Calculated properties

formula; symmetry; method; remark; formation energy from the elements [eV/atom]
C9H4ClNO4; P2_1/c; r2SCAN+rVV10; -; -0.2
FrCuO; Cmcm; DFT (r2SCAN); -; -1.0
Co9Al2Ga; Immm; rev-vdW-DF2; doubtful: it includes the strain energy of another functional's geometry; -0.2
Ga4TeS3; P63/mmc; hybrid DFT (HSE06); -; -0.7
FeSi-type RuGe; -; DFT (r2SCAN); -; -0.3
InScAu2Si2; P-6m2; DFT (r2SCAN); -; -0.4
CsDyBeTe3; Cmcm; r2SCAN+rVV10; -; -1.2
Mo2MnB2; P4/mbm; DFT (r2SCAN); -; -0.5
Hg5S4O14; P-1; rev-vdW-DF2; -; -1.0
CaBi2O4; C2/c; r2SCANh; -; -1.9
TaW2Mo3; P4/mmm; DFT (r2SCAN); -; -0.1
Rb2Ag2NpS4; C2/m; r2SCAN+rVV10; -; -1.2
LuHf7O16; Fm-3m; r2SCAN0; -; -3.7
ScTiNO2; I212121; MACE-MPA-0+D3(BJ) (machine-learned potential); -; -2.8
Na2Li4Mg2O5; P4_2/mnm; r2SCAN+U; -; -2.1
La3WO7; P2_1/m; r2SCAN+U; -; -3.4
Rb2BeHfSe4; Fddd; r2SCAN+rVV10; -; -1.3
Sc2PdNi3Al2; P3m1; DFT (r2SCAN); -; -0.7
orthorhombic inverse perovskite Ca3SiO; Pnma; MACE-MPA-0 (machine-learned potential); -; -1.5
MnCr2Ti3(PO4)6; P1; r2SCAN+U; -; -2.6
ordered Ni3Sb0.5As0.5; Cmmm; PET-OMat-S (machine-learned potential); -; -0.1
Na3CrF6; Ia-3; hybrid DFT (HSE06); -; -3.0
LiSrAl3N4; P-1; r2SCANh; -; -1.4
SrAgMgF6; P4_2nm; DFT (r2SCAN); -; -3.0
MgTa2Pt9; P4/mmm; DFT (r2SCAN); -; -0.8
TlInPbBr2I2; Cm; DFT-PBEsol; -; -0.8
TiAu4Zn5; P4/mmm; DFT (r2SCAN); -; -0.2
Ba14Rh3Au6; Cm; DFT (r2SCAN); -; -0.5
Ba2LuPO6; Fm-3m; SevenNet-l3i5+D3(BJ) (machine-learned potential); -; -2.9
Tl5LaBr8; I-4; r2SCAN+rVV10; -; -1.3
Hf2Pt2AlSb; I-42d; DFT (r2SCAN); -; -1.1
ordered Zr0.5Ti2.5Te2; Cmmm; r2SCAN+D3(BJ)-ATM; -; -0.7